Computed values

r²SCAN predicts that GeO2 (space group C222_1) has a mean Bader effective charge Q_B of Ge of 2.57 e and a mean Bader effective charge Q_B of O of -1.29 e.
PET-OMat-S (machine-learned potential) predicts that Ti4RhPd (space group P4/mmm) (-1% biaxial strain in the (001) plane) has a softest optical mode frequency at q = 0 (negative if unstable) of 97.97 1/cm.